B<sub>2</sub>AsSb (space group R3m) was studied in PBEsol on HSE06 bands with spin–orbit coupling, where its 300 K average hole mobility in the plane of the applied strain equals 4672 cm²/Vs.